DFT results

VO(SeO3) (vanadyl selenite) in P21/c, #14 by HSE06 -> calculated minimum vertical gap between the valence and conduction bands 3.29 eV
Sr2GaAsTe5 in Cmc21, #36 by HSE06 -> calculated minimum vertical gap between the valence and conduction bands 1.51 eV, calculated band gap in the presence of spin-orbit coupling 1.10 eV, calculated minimum direct band gap with spin-orbit coupling 1.32 eV